Simulation summary

compound  space group  functional  remark  result
IrMoTaZr  F-43m, cubic  DFT (r2SCAN)  -  unit cell volume 272.0 Å³; number of formula units Z 4
CuGeSiTa  P4/nmm, tetragonal  DFT (r2SCAN)  -  unit-cell volume 115.8 Å³; number of formula units Z 2
Zn3In3Al4SnSbN12  P1  DFT (r2SCAN)  -  volume of the unit cell (Z = 1) 304.1 Å³
InLiTe₄Zn₂  I-4, tetragonal  hybrid DFT (HSE06)  -  cell volume (16 atoms) 492.8 Å³; volume per atom 30.80 Å³
MgPd₆Sb  Fm-3m, cubic  DFT (r2SCAN)  -  unit-cell volume (32 atoms) 500.8 Å³; volume per atom 15.65 Å³
Cl₆Li₂MnPb  R-3, rhombohedral  DFT (r2SCAN)  -  unit-cell volume (hexagonal axes, 30 atoms) 722.0 Å³; volume per atom 24.07 Å³
FePt₂V₂  C2/m, monoclinic  DFT (r2SCAN)  -  unit cell volume (Z = 2) 140.7 Å³
CdLi₂Se₄Si  I-42m, tetragonal  SevenNet-0 (machine-learned potential)  -  unit-cell volume (16 atoms) 396.4 Å³
BaMn₂Sb₂  I4/mmm, tetragonal  AM05  -  volume of the unit cell 254.2 Å³; number of formula units Z 2
MnPdP  P-62m  SevenNet-l3i5 (machine-learned potential)  not the ground state  volume of the conventional unit cell (9 atoms) 129.4 Å³; volume per atom 14.37 Å³
L12 La3In  Pm-3m  DFT (r2SCAN)  -  cell volume 130.6 Å³; number of formula units Z 1; volume per atom 32.65 Å³
Co₃F₁₅Fe₂  C2/c, monoclinic  r²SCAN+U  -  volume of the conventional unit cell (Z = 4) 986.4 Å³; volume per atom 12.33 Å³
As₆GdSr₂  P2₁/c, monoclinic  PBE+U  -  unit-cell volume (Z = 2) 490.0 Å³
Ba₂BiCaO₆  R-3, rhombohedral  DFT (PBE)  -  cell volume (hexagonal axes, Z = 3) 499.2 Å³
Al₂HgNb₂Si₂Zn₂  Cmcm, orthorhombic  DFT (r2SCAN)  -  volume of the conventional unit cell 2360 Å³; number of atoms in the cell 144
HgMoF3  Pm-3m  r²SCAN+U  -  conventional cell volume 76.40 Å³; number of atoms in the cell 5
Ta2AsP  P-6m2  DFT (r2SCAN)  -  unit cell volume 66.21 Å³; number of formula units Z 1; volume per atom 16.55 Å³
CdO  Fm-3m  r²SCAN+D3(BJ)  -  conventional cell volume (8 atoms) 103.0 Å³; volume per atom 12.88 Å³
Cd₃MgTe₇Zn₃  R3m, rhombohedral  DFT (r2SCAN)  -  unit-cell volume (hexagonal axes, 42 atoms) 1349 Å³
CoMgNi₄O₈  P-1, triclinic  r²SCAN+U  -  unit cell volume (14 atoms) 139.6 Å³
NbO₆PbTa  Cm, monoclinic  DFT (r2SCAN)  -  unit-cell volume 267.8 Å³; number of formula units Z 2
In₄NiPd  P4/mmm, tetragonal  r²SCAN+rVV10  -  unit cell volume (Z = 1) 122.2 Å³
CrNb₄V  Amm2, orthorhombic  DFT (PBEsol)  -  cell volume (12 atoms) 189.0 Å³; volume per atom 15.75 Å³
alpha-pentatantalum trisilicide  I4/mcm, tetragonal  MS2  -  cell volume V 498.6 Å³; number of atoms in the cell 32
TiSnSi2O8  Pmmm  DFT (PBE)  -  conventional cell volume 119.3 Å³; number of formula units Z 1; volume per atom 9.940 Å³
Co₂Si₃Ti₃  Cmcm, orthorhombic  MACE-MPA-0 (machine-learned potential)  -  volume of the conventional unit cell 435.2 Å³; number of formula units Z 4
CO₆Si₂  C222, orthorhombic  DFT (PBE)  -  volume of the conventional unit cell (Z = 2) 211.8 Å³
Hg (mercury)  P6/mmm, hexagonal  PET-OMat-S (machine-learned potential)  -  cell volume (3 atoms) 95.96 Å³
CuLiPt  Imma, orthorhombic  DFT (PBE)  -  unit cell volume 182.9 Å³; number of atoms in the cell 12
AlCMn₂  P6₃/mmc, hexagonal  DFT (r2SCAN)  -  cell volume 90.32 Å³; number of atoms in the cell 8
CuInS₄Si  I-4, tetragonal  MS0  -  unit cell volume (Z = 2) 307.5 Å³; volume per atom 21.96 Å³
B₂Mn₃Pt  Fmm2, orthorhombic  DFT (PBEsol)  -  cell volume 231.2 Å³; number of formula units Z 4